DFT results

When ordered Rb0.5K0.5O3 in C2/m is calculated with MACE-MPA-0 (machine-learned potential) (remark: doubtful: it relaxed to a cell whose proportions differ from the given one's by over 8%), the softest optical mode frequency at q = 0 (negative if unstable) is -46.27 cm⁻¹.
We ran PBEsol on V6N in P-31m and found that its softest optical mode frequency at q = 0 (negative if unstable) is -70.83 cm⁻¹.
We ran PBEsol on Na2GeMoN4 in I-4 (under uniaxial strain of +1.6% in the [001] direction, other dimensions fixed) and found that its softest optical mode frequency at q = 0 (negative if unstable) is 125.1 cm⁻¹, its relative permittivity ε_r (electronic contribution, averaged over directions) is 5.636, its directionally averaged long-wavelength refractive index is 2.374 and its n_e − n_o is 0.041.
We ran PBEsol on tialite (aluminium titanate) (uniaxial [010] strain of +2.4%) and found that its softest optical mode frequency at q = 0 (negative if unstable) is 156.0 cm⁻¹, its relative permittivity ε_r (electronic contribution, averaged over directions) is 4.170 and its directionally averaged long-wavelength refractive index is 2.042. In the lab, unstrained Al2TiO5 (orthorhombic, Cmcm) shows a refractive index of 1.98 (at 589 nm, least principal value).